Calculated properties

Task: estimate the r2SCAN result for silver indium diphosphate (P2_1/c).
Answer: B_0 79 GPa

Q: What does r2SCAN give for NbPt6Ga (P4/mmm)?
A: The B_0 is 249 GPa.

Q: What does PET-OMat-S (machine-learned potential) give for SnGeSi7C3 (Cm)?
A: The B_0 is 105 GPa.

Task: estimate the r²SCAN+rVV10 result for Y4AsTe3 (Cmmm).
Answer: B_0 69 GPa

Task: estimate the HSE06 result for Pt7Ag (Fm-3m).
Answer: B_0 250 GPa

Q: What does r2SCAN give for CaBi2TeO8 (Cmmm)?
A: The B_0 is 135 GPa.

Task: estimate the r²SCAN+U result for BaYMn2O5 (P4/mmm).
Answer: B_0 137 GPa

Q: What does r2SCAN give for Eu3Ge5 (Cmcm)?
A: The B_0 is 52 GPa.

Task: estimate the r2SCAN result for RbTe2O6 (Fd-3m).
Answer: B_0 116 GPa

Task: estimate the r²SCAN+U result for NbMoO4 (Cmmm).
Answer: B_0 222 GPa

Task: estimate the r2SCAN result for Na2S4O6·2H2O (C2).
Answer: B_0 19 GPa

Q: What does r2SCAN give for silicon carbide (Pbam)?
A: The B_0 is 219 GPa.
Experiment gives SiC (β (cubic), F-43m) a bulk modulus of 210 GPa.

Q: What does PBEsol give for Sr2Cu3Sn (R-3m)?
A: The B_0 is 58 GPa.

Task: estimate the r²SCAN+U result for K3Ce(PO4)2 (P2_1/m).
Answer: B_0 56 GPa

Task: estimate the r2SCAN result for ZrTi2Te (Cmcm).
Answer: B_0 121 GPa

Q: What does r2SCAN give for Ti5Sn2C3 (R-3m)?
A: The B_0 is 161 GPa.

Q: What does r2SCAN give for YAg4Al2 (I4/mmm)?
A: The B_0 is 102 GPa.

Q: What does r²SCAN+rVV10 give for SnAs4Te7 (P-3m1)?
A: The B_0 is 36 GPa.

Task: estimate the r²SCAN+U result for LaNiF5 (C2/c).
Answer: B_0 84 GPa

Q: What does r2SCAN give for T2-Nb5SiB2?
A: The B_0 is 227 GPa.

Q: What does r²SCAN+rVV10 give for Cs4RuO4 (C2/m)?
A: The B_0 is 32 GPa.

Task: estimate the r2SCAN result for Mg8ZnN6 (Fmmm).
Answer: B_0 86 GPa

Q: What does HSE06+D3 give for h-holmium manganite?
A: The B_0 is 182 GPa.

Q: What does r2SCAN give for KNb2O4F2 (P3_221)?
A: The B_0 is 145 GPa.

Q: What does r2SCAN give for HfRh3Ge2 (P6_3/mmc)?
A: The B_0 is 208 GPa.

Q: What does MACE-MPA-0 (machine-learned potential) give for TaZrCrRu (P4mm)?
A: The B_0 is 188 GPa.

Task: estimate the r²SCAN+rVV10 result for Ta3Te2 (I4/mmm).
Answer: B_0 69 GPa

Task: estimate the r2SCAN result for μ-phase Ta6Ni7.
Answer: B_0 229 GPa

Task: estimate the r2SCAN result for Mg4Au5Bi (P4/mmm).
Answer: B_0 86 GPa

Q: What does r2SCAN give for Mg3Pd4Al7 (C2/m)?
A: The B_0 is 100 GPa.

Task: estimate the r2SCAN result for Ni4Cu4Zn (I4/mmm).
Answer: B_0 183 GPa

Q: What does r2SCAN give for Ca4InGe3 (Pmm2)?
A: The B_0 is 47 GPa.